Computed values

Zn₄TeSe₃ (R3m), hole transport by r²SCAN + spin-orbit coupling (remark: The undoped crystal's own electrons and holes change the coefficient by 10 μV/K or more up to 10¹⁸ per cm³ at 900 K, and the second set's often at heavier doping and lower temperature too. Those values hang on the gap, and on giving electrons and holes the same relaxation time. r2SCAN usually makes a gap too narrow. HSE06 gives these bands a gap of 1.24 eV) => (PF/τ)_max (300 K) 3.8 ×10¹⁰ W/(m K² s), (PF/τ)_max (600 K) 6.7 ×10¹⁰ W/(m K² s), (PF/τ)_max (900 K) 9.3 ×10¹⁰ W/(m K² s)
CaBi₂Se₄ (R3̄m), hole transport by HSE06 + spin-orbit coupling => Seebeck coefficient α for a doping density of 1e+18/cm³ at room temperature 375 uV/K, Seebeck coefficient α for a doping density of 1e+19/cm³ at room temperature 194 uV/K, Seebeck coefficient α for a doping density of 1e+20/cm³ at room temperature 79 uV/K
AlNb₃(PO₄)₆ (R3) by r²SCAN => formation energy -2.7 eV per atom
zinc pyroarsenate (C2/m) by AFQMC on cohesion (against r²SCAN) => AFQMC correction to the cohesive energy 0.03 eV per atom